First-principles data

At the r2SCAN meta-GGA level, HgMg2S3 in P3m1 shows a cell volume of 142.4 Å³ and a number of formula units Z of 1.

According to rev-vdW-DF2, rhombohedral H₂SSe₃V₂ in R3m, No. 160 has a cell volume (hexagonal axes) of 697.6 Å³, a number of formula units Z of 6 and a volume per atom of 14.53 Å³.